| Crystal | Space group | Functional | Result |
|---|---|---|---|
| Sc2IrPt | Fm-3m | DFT (r2SCAN) | unscreened free-electron (Drude) plasma energy 6.51 eV; first (lowest) plasmon energy 12.15 eV; negative of the ratio of the real to the imaginary part of the permittivity at 633 nm 1.1; solar-weighted absorptance of an optically thick sample 35 %; T_vis of a 10 nm film 55 %; average interband dielectric loss factor ε″ over the 800–2500 nm band 28 |
| TbFe2B2 | I4/mmm | DFT (r2SCAN) | unscreened free-electron (Drude) plasma energy 3.30 eV; lowest bare plasma energy over all polarisations 2.69 eV; first (lowest) plasmon energy 18.42 eV; negative of the ratio of the real to the imaginary part of the permittivity at 633 nm 0.00; solar-weighted absorptance of an optically thick sample 47 %; T_vis of a 10 nm film 34 % |
| L21 YPd2Sn | - | DFT (r2SCAN) | unscreened free-electron (Drude) plasma energy 4.56 eV; first (lowest) plasmon energy 12.77 eV; negative of the ratio of the real to the imaginary part of the permittivity at 633 nm 0.42; solar-weighted absorptance of an optically thick sample 44 %; T_vis of a 10 nm film 42 %; average interband dielectric loss factor ε″ over the 800–2500 nm band 29 |
| ZrCoIn5 | P4/mmm | DFT (r2SCAN) | unscreened free-electron (Drude) plasma energy 4.40 eV; lowest bare plasma energy over all polarisations 3.25 eV; first (lowest) plasmon energy 12.84 eV; solar-weighted absorptance of an optically thick sample 44 %; T_vis of a 10 nm film 17 %; spectral width of the hyperbolic regime 0.00 eV |
| YMgCu10 | Pmmm | DFT (r2SCAN) | unscreened free-electron (Drude) plasma energy 5.64 eV; lowest bare plasma energy over all polarisations 4.66 eV; first (lowest) plasmon energy 8.34 eV; negative of the ratio of the real to the imaginary part of the permittivity at 633 nm 0.99; solar-weighted absorptance of an optically thick sample 25 %; T_vis of a 10 nm film 35 % |
| CaIrP | I4_1md | DFT (r2SCAN) | unscreened free-electron (Drude) plasma energy 3.12 eV; lowest bare plasma energy over all polarisations 2.83 eV; first (lowest) plasmon energy 16.46 eV; negative of the ratio of the real to the imaginary part of the permittivity at 633 nm 0.22; solar-weighted absorptance of an optically thick sample 46 %; T_vis of a 10 nm film 33 % |
| Sr3In2Si4 | C2/m | DFT (r2SCAN) | unscreened free-electron (Drude) plasma energy 1.70 eV; lowest bare plasma energy over all polarisations 1.12 eV; first (lowest) plasmon energy 12.38 eV; solar-weighted absorptance of an optically thick sample 53 %; T_vis of a 10 nm film 23 %; spectral width of the hyperbolic regime 0.00 eV |
| Y2Cu3AuAl4 | P-4m2 | DFT (r2SCAN) | unscreened free-electron (Drude) plasma energy 5.59 eV; lowest bare plasma energy over all polarisations 4.87 eV; first (lowest) plasmon energy 13.86 eV; negative of the ratio of the real to the imaginary part of the permittivity at 633 nm 0.97; solar-weighted absorptance of an optically thick sample 35 %; T_vis of a 10 nm film 46 % |